First-principles data

tetragonal PdAuCa2 (P4/mmm, tetragonal) by HSE06 -> formation energy -0.7 eV atom⁻¹
Cd4As2IBr (I-42m) by r²SCAN+rVV10 -> formation energy -0.4 eV atom⁻¹
triclinic TcTlCl4 (P-1, triclinic) by r²SCAN+rVV10 -> formation energy -1.1 eV atom⁻¹
hexagonal SnAlNb4C2 (P-6m2, hexagonal) by PBEsol -> formation energy -0.6 eV atom⁻¹
CsCuF5 (Immm) by r2SCAN -> formation energy -1.9 eV atom⁻¹
C1b NiMnSb by r2SCAN -> formation energy -0.4 eV atom⁻¹
NaBa3PaO6 (R-3c) by r2SCAN -> formation energy -3.1 eV atom⁻¹
orthorhombic Ga3Zn5Th8Si10 (Amm2, orthorhombic) by r2SCAN -> formation energy -0.6 eV atom⁻¹
trigonal NiAsTe (P3m1, trigonal) by BEEF-vdW -> formation energy -0.1 eV atom⁻¹
rhombohedral ZnBaC2O6 (R-3m, rhombohedral) by r2SCAN -> formation energy -2.0 eV atom⁻¹
trigonal ZnCd5Se5Te (P3, trigonal) by PBEsol -> formation energy -0.5 eV atom⁻¹
tetragonal Ni3Rh2 (I4/mmm, tetragonal) by PET-OMat-S (machine-learned potential) -> formation energy 0.1 eV atom⁻¹
tetragonal NbLa2O5 (I4/m, tetragonal) by r2SCAN -> formation energy -3.4 eV atom⁻¹
monoclinic AlIn2O4 (P2/m, monoclinic) by r2SCAN -> formation energy -2.2 eV atom⁻¹
AuCuSi (F-43m) by r²SCAN+D3(BJ) -> formation energy 0.0 eV atom⁻¹
tetragonal Zn3Pd2Ir (P4/mmm, tetragonal) by r2SCAN -> formation energy -0.5 eV atom⁻¹
Zr5Al (P4/mmm) by r2SCAN -> formation energy -0.1 eV atom⁻¹
tetragonal Mg3Sc2Ca (P4/mmm, tetragonal) by r2SCAN -> formation energy 0.0 eV atom⁻¹
CoNi2Bi2S2 (C2/m) by r2SCAN -> formation energy -0.3 eV atom⁻¹
monoclinic Mn3WB4 (Pm, monoclinic) by r2SCAN -> formation energy -0.4 eV atom⁻¹
monoclinic Ge2PtS2Te2 (C2/m, monoclinic) by BEEF-vdW (remark: doubtful: it includes the strain energy of another functional's geometry) -> formation energy -0.2 eV atom⁻¹
tetragonal Pt2Fe (I4_1/amd, tetragonal) by PET-OMat-S (machine-learned potential) -> formation energy -0.2 eV atom⁻¹
rhombohedral CaC2S2O6F6 (R-3, rhombohedral) by r²SCAN+rVV10 -> formation energy -1.9 eV atom⁻¹
cubic VO2 (F-43m, cubic) by r²SCAN+U -> formation energy -2.3 eV atom⁻¹; vs lab value: VO2 (P21/c): formation enthalpy = -717.6 kJ/mol (298.15 K)